Mo2CrNiN (space group P4/mmm) by PBEsol+DMFT → largest lasting moment of a d shell in the paramagnet 0.607 μB, largest instantaneous moment of a d shell 2.095 μB, mass enhancement of the quasiparticles 1.450
C14H18Cl3NO2S (space group P2_1) by r2SCAN+rVV10 → electrons per atom (filled shells, C 2p) 2.8, band centre from the valence band top (filled shells, C 2p) -4.61 eV, electrons per atom (filled shells, H 1s) 0.7, band centre from the valence band top (filled shells, H 1s) -4.85 eV, electrons per atom (filled shells, O 2p) 4.5, band centre from the valence band top (filled shells, O 2p) -3.38 eV
Ta2Nb3VAsP5 (space group Cm) by DFT (LDA) → density of states within about 0.4 eV of the Fermi level 0.309 states/eV per atom
C2H6SeSCl2 (space group P2_1) by hybrid DFT (HSE06) → computed band gap 3.8 eV
EuCu2Ga3 (space group P6/mmm) by DFT (r2SCAN) → plasma frequency 4.36 eV, rms Fermi velocity 5.72 ×10⁵ m/s, resistivity times mean free path 15.6 ×10⁻¹⁶ Ω m², lowest plasma frequency 4.09 eV, highest plasma frequency 4.48 eV, resistivity times mean free path along best axis 15.0 ×10⁻¹⁶ Ω m²
InMoSbO6 (space group P4_2nm) by DFT (r2SCAN) → sizes of spin moments (with spin-orbit coupling, Mo) 1.06 μB
americium triiodide (AmI3) (space group R-3), for T = 300 K by r2SCAN+rVV10 → lattice thermal conductivity 0.31 W/(m K), isotopically pure lattice thermal conductivity 0.31 W/(m K), lattice thermal conductivity in 100 nm grains 0.28 W/(m K), lattice thermal diffusivity 0.33 mm²/s, isochoric heat capacity 0.93 MJ/(m³ K), heat capacity weighted anharmonic linewidth percent of frequency 3.7
Mn2MoSeTe5 (space group Cm) by PBEsol+DMFT → largest lasting moment of a d shell in the paramagnet 3.091 μB, largest instantaneous moment of a d shell 3.356 μB